Calculated properties

crystal  symmetry  case  method  highest power factor over relaxation time (300 K) [×10¹⁰ W/(m K² s)]  highest power factor over relaxation time (600 K) [×10¹⁰ W/(m K² s)]  highest power factor over relaxation time (900 K) [×10¹⁰ W/(m K² s)]
rhombohedral Sr₃Ta₂O₈  R-3m  conduction electrons  HSE06 + SOC  2.8  7.6  14
ScGaF6  Fm-3m  holes  r2SCAN + SOC  36  51  56